crystal	symmetry	system	theory	non-dissociative CO₂ adsorption energy with the r2SCAN functional [eV]
Hf₂Sb₃Te	Cm, no. 8	(20-1)-oriented surface	r2SCAN	-0.61
NaNi17CuIn36Sn5	P1	(010) surface	r2SCAN	-0.09